DFT results

Crystal & Space group & Functional & Result \\
\hline
Hf$_2$Ta$_5$ & I4/mmm & GAM & conventional cell volume 274.2 Å³; number of formula units Z 2 \\
Hf2ZnGa5 & Cmmm & PET-MAD-S 1.6 (machine-learned potential) & cell volume V (Z = 2) 266.8 Å³ \\
Ba$_4$BiP & Cmcm & MACE-MPA-0 (machine-learned potential) & unit cell volume (24 atoms) 979.8 Å³ \\
CuILuN & P3m1 & GGA-PBEsol & unit cell volume 78.07 Å³; number of atoms in the cell 4; volume per atom 19.52 Å³ \\
As$_{10}$Cs$_2$Na$_2$P$_2$Si$_{11}$Sn & Pm & r²SCAN & volume of the conventional unit cell 779.0 Å³; number of formula units Z 1 \\
Nb$_2$Pb & I4/mmm & PET-OMat-S (machine-learned potential) & volume of the unit cell (Z = 2) 121.8 Å³ \\
chalcopyrite CuSe$_2$Tl & - & GGA-PBEsol & unit cell volume (16 atoms) 402.0 Å³ \\
NiGaGe & F-43m & r²SCAN & volume of the unit cell (Z = 4) 177.8 Å³ \\
PtSe$_2$Te$_2$Ti & P3m1 & r2SCAN+D3(BJ) & cell volume 147.6 Å³; number of atoms in the cell 6 \\
K$_2$S$_2$Sn & P2$_1$/c & r2SCAN+rVV10 & unit cell volume 612.0 Å³; number of formula units Z 4 \\
Pb3Zr2HfO9 & P3m1 & r²SCAN & volume of the conventional unit cell 219.3 Å³; number of formula units Z 1; volume per atom 14.62 Å³ \\
ScHS & I41md & r²SCAN & unit-cell volume (12 atoms) 149.6 Å³; volume per atom 12.47 Å³ \\
CoLa$_2$MnSi$_6$ & Amm2 & MACE-MPA-0 (machine-learned potential) & cell volume V (Z = 2) 346.4 Å³ \\
C$_2$Nb$_3$P$_2$Sc & P3m1 & HISS & cell volume 109.1 Å³; number of formula units Z 1; volume per atom 13.64 Å³ \\
ZrNi2P2 & I4/mmm & r²SCAN & conventional cell volume 128.7 Å³; number of atoms in the cell 10; volume per atom 12.87 Å³ \\
CdF$_6$NaY & P3 & r²SCAN & unit cell volume 107.8 Å³; number of atoms in the cell 9 \\